DFT results

- ScPb2TaO6 (I4/m): SevenNet-l3i5 (machine-learned potential) cell volume 274.0 Å³, number of atoms in the cell 20, volume per atom 13.70 Å³
- Sn$_{3}$Hg (P6$_{3}$/mmc, #194): PBE+D3 cell volume 217.5 Å³, number of atoms in the cell 8